r2SCAN meta-GGA predicts that BaMnO2 (space group Cmcm) (remark: other calculations of this phase find no net moment) has a total magnetic moment of 3.68 μB per formula unit.

r2SCAN meta-GGA gives CsBeVS3 (space group P21/m) (remark: the magnetic order is undecided) a total magnetic moment of 2.00 μB per formula unit.

r2SCAN meta-GGA gives Lu2RuO6 (space group Pc) a total magnetic moment of 0.00 μB per formula unit.

r2SCAN meta-GGA predicts that Mg2Co6C (space group Fm-3m, #225) has a total magnetic moment of 7.14 μB per formula unit.